compound, symmetry, method, largest purely electronic Pockels coefficient r_el [pm/V]
Zn2Ti3O8, "P63mc, No. 186", r2SCAN, 1.04
Bi5Nb3O15, "Pnc2, No. 30", r2SCAN and r2SCAN+rVV10, 1.26